triclinic Ba$_{3}$SrCa$_{2}$W$_{2}$O$_{12}$ (P1) was studied in r²SCAN, where its optical dielectric constant calculated with r2SCAN equals 4.13. Within r²SCAN, trigonal CuCd$_{4}$O(OH)$_{3}$Cl$_{4}$ (P3m1) is found to have an optical dielectric constant calculated with r2SCAN of 4.00. cubic GeAs$_{4}$Se$_{8}$ (F$\bar{4}$3m) was studied in r²SCAN, where its optical dielectric constant calculated with r2SCAN equals 13.83.